We ran optB88-vdW on MgRhSi (magnesium rhodium silicide) (P-62m, hexagonal) and found that its electronic density of states near the Fermi level (within about 0.2 eV) is 0.345 states/eV per atom.
When CaCuP (calcium copper phosphide) (P63/mmc, hexagonal) is calculated with r²SCAN, the electronic density of states near the Fermi level (within about 0.2 eV) is 0.106 states/eV per atom.
We ran optB88-vdW on the intermetallic Sr3Mg2Al4(0 1 0) surface (C2/m, monoclinic) (4.8 Å thick film) and found that its electronic density of states near the Fermi level (within about 0.2 eV) is 0.533 states/eV per atom.
When TiCo2IrSi5 (titanium cobalt iridium silicide) (P3m1, trigonal) (biaxially strained by +0.5% in the (0001) plane) is calculated with GGA-PBEsol, the electronic density of states near the Fermi level (within about 0.2 eV) is 0.535 states/eV per atom, the strain energy is 0.439 meV atom⁻¹ and the mean in-plane normal stress in the tension-positive convention is 1.183 GPa.
We ran r²SCAN on NiAs-type palladium monotelluride (uniaxial [1-100] strain of +2.4%) and found that its electronic density of states near the Fermi level (within about 0.2 eV) is 0.505 states/eV per atom, its strain energy is 1.904 meV atom⁻¹ and its uniaxial stress (tension positive) is 1.216 GPa.
We ran HSE on Ti4C2GeZn (P-6m2, hexagonal) and found that its electronic density of states near the Fermi level (within about 0.2 eV) is 0.314 states/eV per atom.
When ordered Ga0.6In0.4Bi (I-4m2, tetragonal) (biaxially strained by +1.6% in the (100) plane) is calculated with r2SCAN+SOC, the electronic density of states near the Fermi level (within about 0.2 eV) is 0.124 states/eV per atom.
We ran GGA-PBEsol on HfVSb (hafnium vanadium antimonide) (I4/mmm, tetragonal) (+1% (110) biaxial strain, out-of-plane dimension fixed) and found that its electronic density of states near the Fermi level (within about 0.2 eV) is 0.570 states/eV per atom, its strain energy is 4.324 meV atom⁻¹ and its mean in-plane normal stress in the tension-positive convention is 3.559 GPa.
When the intermetallic Ti3Cu2Al4(1 1 0) surface (C2/m, monoclinic) (11.2 Å thick film) is calculated with DFT-LDA, the electronic density of states near the Fermi level (within about 0.2 eV) is 0.785 states/eV per atom.
We ran r2SCAN+rVV10 on CuNb2S5O (P1, triclinic) (+4.5% strain along [010], no Poisson relaxation) and found that its electronic density of states near the Fermi level (within about 0.2 eV) is 0.271 states/eV per atom, its strain energy is 11.20 meV atom⁻¹ and its uniaxial stress (tension positive) is 3.791 GPa.
When the (10-10) surface of Sc3IrGa5 (P-62m) (22.8 Å film) is calculated with HISS, the electronic density of states near the Fermi level (within about 0.2 eV) is 0.292 states/eV per atom.
When the intermetallic Ag3Cu(11-20) surface (R-3m, rhombohedral) (7.0 Å thick film) is calculated with MS-B86bl, the electronic density of states near the Fermi level (within about 0.2 eV) is 0.272 states/eV per atom.
When NiPt3 (Pm-3m) (on the lattice of TaPt3) is calculated with r²SCAN, the electronic density of states near the Fermi level (within about 0.2 eV) is 1.394 states/eV per atom, the mean Fermi velocity ⟨v_F⟩ is 2.981 10⁵ m/s and the largest local magnetic moment (spin contribution) is 1.110 μB.
We ran r2SCAN+SOC on the (11-20) surface plane of TaVMoC2 (tantalum vanadium molybdenum carbide) (R3m, rhombohedral) (7.6 Å thick film) and found that its electronic density of states near the Fermi level (within about 0.2 eV) is 0.658 states/eV per atom.
We ran DFT-LDA on Co5Al4Sn (P4/mmm) and found that its electronic density of states near the Fermi level (within about 0.2 eV) is 0.530 states/eV per atom.
When V2AlN (vanadium aluminum nitride) (R-3m, rhombohedral) is calculated with HSE, the electronic density of states near the Fermi level (within about 0.2 eV) is 0.629 states/eV per atom and the mean Fermi velocity ⟨v_F⟩ is 2.722 10⁵ m/s.
When intermetallic MgRhPdZn (F-43m, cubic) is calculated with OFR2, the electronic density of states near the Fermi level (within about 0.2 eV) is 0.308 states/eV per atom and the mean Fermi velocity ⟨v_F⟩ is 6.625 10⁵ m/s.
When intermetallic TiRu2Al3 (Pm, monoclinic) is calculated with r2SCAN+SOC, the electronic density of states near the Fermi level (within about 0.2 eV) is 0.385 states/eV per atom.
When ZnCuSn2O6 (R3) is calculated with rMS-RPBEl, the electronic density of states near the Fermi level (within about 0.2 eV) is 0.412 states/eV per atom, the near-E_F spin polarization is -100 % and the largest local magnetic moment (spin contribution) is 0.672 μB.
When InGa2N2As (Imm2) (-1.5% biaxial strain in the (001) plane) is calculated with GGA-PBEsol, the electronic density of states near the Fermi level (within about 0.2 eV) is 0.188 states/eV per atom, the strain energy is 3.215 meV atom⁻¹ and the mean in-plane normal stress in the tension-positive convention is -2.096 GPa.
When intermetallic Sr5Mg (P-62m, hexagonal) (same cell size and shape as Ca5Mg) is calculated with r²SCAN (remark: doubtful: the average over energy may be far from the value at the Fermi level itself, and can even change the other way), the electronic density of states near the Fermi level (within about 0.2 eV) is 0.874 states/eV per atom.
We ran vdW-DF3-opt2 on Au5Zn4Ge (gold zinc germanide) (P4/mmm, tetragonal) and found that its electronic density of states near the Fermi level (within about 0.2 eV) is 0.236 states/eV per atom.
We ran v2-sregTM on Ga5N2AsSb2 (R3m, rhombohedral) and found that its electronic density of states near the Fermi level (within about 0.2 eV) is 0.155 states/eV per atom.
When monoclinic BaBiO3 (C2/m) (+4.5% uniaxial strain along [001]) is calculated with DFT-LDA, the electronic density of states near the Fermi level (within about 0.2 eV) is 0.088 states/eV per atom, the strain energy is 16.11 meV atom⁻¹ and the uniaxial stress (tension positive) is 7.254 GPa.
When the (0001) surface of Ag3In (P63/mmc) (9.5 Å film) is calculated with r2SCAN+D3(BJ)+SOC, the electronic density of states near the Fermi level (within about 0.2 eV) is 0.322 states/eV per atom.
We ran optB86b-vdW on NbZrSnSe6 (niobium zirconium tin selenide) (R3, rhombohedral) and found that its electronic density of states near the Fermi level (within about 0.2 eV) is 0.306 states/eV per atom.
We ran HSE on Ru3Sb (ruthenium antimonide) (P63/mmc, hexagonal) and found that its electronic density of states near the Fermi level (within about 0.2 eV) is 1.012 states/eV per atom.
We ran optB86b-vdW on LaZrN2 (R-3m) and found that its electronic density of states near the Fermi level (within about 0.2 eV) is 0.271 states/eV per atom and its mean Fermi velocity ⟨v_F⟩ is 7.253 10⁵ m/s.
We ran GGA-PBEsol on the intermetallic VAl12(0 0 1) surface (Im-3, cubic) (3.8 Å thick film) and found that its electronic density of states near the Fermi level (within about 0.2 eV) is 0.641 states/eV per atom and its largest local magnetic moment (spin contribution) is 1.757 μB.
When Ta2Se3 (tantalum selenide) (P21/m, monoclinic) (biaxially strained by +1.2% in the (100) plane) is calculated with GGA-PBEsol, the electronic density of states near the Fermi level (within about 0.2 eV) is 0.410 states/eV per atom, the strain energy is 3.199 meV atom⁻¹ and the mean in-plane normal stress in the tension-positive convention is 2.134 GPa.
We ran DFT-LDA on LiSc2AuO2Te2 (P-4m2, tetragonal) and found that its electronic density of states near the Fermi level (within about 0.2 eV) is 0.115 states/eV per atom.
We ran rVV10 on Ni2S (nickel sulfide) (Cmcm, orthorhombic) and found that its electronic density of states near the Fermi level (within about 0.2 eV) is 1.065 states/eV per atom.